Simulation summary

crystal	symmetry	theory	result
HfZrCSb	P63mc	r2SCAN	occupied Sb 5s band centre relative to EF -9.94 eV; 5p-projected electron count per Sb site in the occupied bands 3.5; occupied Sb 5p band centre relative to EF -3.44 eV
Y₄GaSeS₂	P2/m	r2SCAN	occupied Se 4p band centre relative to EF -4.79 eV; 3p-projected electron count per S site in the occupied bands 4.7; occupied S 3p band centre relative to EF -5.17 eV